compound  symmetry  method  result
MgScCrS4  Imma  r2SCAN meta-GGA  rms displacement along one axis at 298 K (Mg) 0.097 Å; rms displacement along one axis at 298 K (Sc) 0.095 Å; rms displacement along one axis at 298 K (Cr) 0.082 Å; rms displacement along one axis at 298 K (S) 0.089 Å
Nb3Ir  Pm-3n  r2SCAN meta-GGA  rms displacement along one axis at 298 K (Nb) 0.059 Å; rms displacement along one axis at 298 K (Ir) 0.060 Å